F6HgNaRb in No. 149 / HSE / volume of the conventional unit cell: 178.9 Å³ / number of atoms in the cell: 9
Br5ClV2 in No. 1 / r²SCAN+U+rVV10 / volume of the unit cell: 214.7 Å³ / number of formula units Z: 1 / volume per atom: 26.84 Å³
C2HfZr in No. 166 / MACE-MPA-0 (machine-learned potential) / cell volume V (hexagonal axes): 309.7 Å³ / number of formula units Z: 6
MoTaW2 in No. 35 / EAM (force field) / cell volume: 130.0 Å³ / number of atoms in the cell: 8
AlMgZn in No. 189 / HSE / cell volume V: 162.7 Å³ / number of formula units Z: 3
rock-salt PbSe in Fm-3m / rSCAN / unit cell volume (8 atoms): 234.3 Å³
Ca2PdRh in No. 123 / r²SCAN / unit cell volume (Z = 1): 81.64 Å³
CrNi14Rh in No. 38 / r²SCAN / conventional cell volume (Z = 2): 350.1 Å³
GeNiRuSi in No. 11 / SevenNet-0 (machine-learned potential) / unit cell volume: 110.2 Å³ / number of atoms in the cell: 8
Ba2PbTe3 in No. 164 / DFT-LDA / volume of the unit cell (6 atoms): 225.9 Å³
Bi2Ca3In6Sb in No. 12 / r²SCAN / unit cell volume (Z = 2): 665.0 Å³
Au6Pd in No. 123 / HISS+SOC / volume of the unit cell: 128.3 Å³ / number of formula units Z: 1
AuCuZr4 in No. 65 / HSE / unit cell volume: 244.9 Å³ / number of atoms in the cell: 12
Na4NpS5 in No. 87 / r²SCAN / unit cell volume: 443.2 Å³ / number of atoms in the cell: 20
In2PSb in P4/mmm / GGA-PBEsol / cell volume (4 atoms): 96.64 Å³
Mg2Cd2Se2TeS in P1 / HSE / volume of the conventional unit cell: 225.8 Å³ / number of formula units Z: 1 / volume per atom: 28.23 Å³
AgLiO2Pd in No. 44 / GGA-PBE / volume of the unit cell (10 atoms): 127.4 Å³ / volume per atom: 12.74 Å³
O3TaW in No. 8 / DFT-LDA / unit-cell volume: 214.6 Å³ / number of formula units Z: 4
Rb3TlNa2Li2Te4 in Fmm2 / PET-OMat-S (machine-learned potential) / unit cell volume: 1673 Å³ / number of formula units Z: 4 / volume per atom: 34.86 Å³
SrCo2Ga5 in Immm / r²SCAN / cell volume V (16 atoms): 277.8 Å³
HfInNZr in No. 164 / MACE-MPA-0 (machine-learned potential) / cell volume: 137.6 Å³ / number of atoms in the cell: 8 / volume per atom: 17.21 Å³
Mg3O4Zn in No. 166 / DFT-LDA / unit cell volume (hexagonal axes, 24 atoms): 220.8 Å³
Al4As3P in No. 215 / PET-MAD-S 1.6+D3(BJ) (machine-learned potential) / cell volume: 175.9 Å³ / number of atoms in the cell: 8 / volume per atom: 21.98 Å³
GeSi in No. 51 / DFT-LDA / cell volume: 82.41 Å³ / number of formula units Z: 2
Cl2Nd2O8Zr3 in No. 60 / r²SCAN+rVV10 / cell volume V (60 atoms): 957.0 Å³
NbRuB2 in Pmc21 / GGA-PBEsol / conventional cell volume (8 atoms): 83.04 Å³ / volume per atom: 10.38 Å³
CsLa2NaO4 in No. 187 / r²SCAN / cell volume (8 atoms): 150.7 Å³
Se5Te3Zn8 in No. 156 / r²SCAN / unit cell volume: 398.5 Å³ / number of formula units Z: 1
MoO5Sr2 in No. 12 / r²SCAN / unit cell volume (Z = 4): 430.1 Å³
Ag2F8Mg in No. 14 / r²SCAN / unit cell volume (22 atoms): 292.4 Å³ / volume per atom: 13.29 Å³
AlBr5Sc2Te2 in No. 12 / r²SCAN+D4 / unit cell volume: 1281 Å³ / number of atoms in the cell: 40
AuCuSn8 in No. 21 / GGA-PBEsol / cell volume V: 511.5 Å³ / number of atoms in the cell: 20